According to r2SCAN+DMFT at 600 K with U = 5.9 eV, J = 0.82 eV and a fixed double counting, tetragonal Zr2CrSi2 (space group P4/mbm) (u: 5.9, j: 0.82, double counting: fixed, bands: r2scan, kelvin: 600) has a magnetic-ion share of the DMFT DOS at the gap edge where that share is smaller (0 if gapless or if a wide band sets the gap) of 0.00 %. According to r2SCAN+DMFT at 600 K with a fixed double counting, orthorhombic La2Mn4GeSiC2 (space group Amm2) (double counting: fixed, bands: r2scan, kelvin: 600) has a magnetic-ion share of the DMFT DOS at the gap edge where that share is smaller (0 if gapless or if a wide band sets the gap) of 0.00 %. According to r2SCAN+DMFT at 600 K with a fixed double counting, cubic Ti3Zn3C (space group Fd-3m) has a magnetic-ion share of the DMFT DOS at the gap edge where that share is smaller (0 if gapless or if a wide band sets the gap) of 0.00 %. At the r2SCAN+DMFT at 600 K with a fixed double counting level, tetragonal Th4Mn2Ni8Be3Si3As4N4 (space group I4/mmm) (double counting: fixed, kelvin: 600) shows a magnetic-ion share of the DMFT DOS at the gap edge where that share is smaller (0 if gapless or if a wide band sets the gap) of 0.00 %. According to r2SCAN+DMFT at 600 K, Gd2Mo2O7 (space group Fd-3m) has a magnetic-ion share of the DMFT DOS at the gap edge where that share is smaller (0 if gapless or if a wide band sets the gap) of 0.00 %. According to PBEsol+DMFT at 600 K with a fixed double counting, tetragonal Ni2Pd3Cu (space group P4/mmm) has a magnetic-ion share of the DMFT DOS at the gap edge where that share is smaller (0 if gapless or if a wide band sets the gap) of 0.00 %. According to PBEsol+DMFT at 600 K with a fixed double counting, orthorhombic LaCoNi4 (space group Cmmm) (double counting: fixed, bands: pbesol, kelvin: 600) has a magnetic-ion share of the DMFT DOS at the gap edge where that share is smaller (0 if gapless or if a wide band sets the gap) of 0.00 %. According to PBEsol+DMFT at 600 K with a fixed double counting, monoclinic MnGa6 (space group P21/m) has a magnetic-ion share of the DMFT DOS at the gap edge where that share is smaller (0 if gapless or if a wide band sets the gap) of 0.00 % and an average long-lived magnetic moment of the Mn atoms from DMFT of 1.78 μB.